{"formula": "VW2MoC4", "sg": "No. 25", "xc": "PBEsol", "resistivity at 300 K [μΩ cm]": 22.1}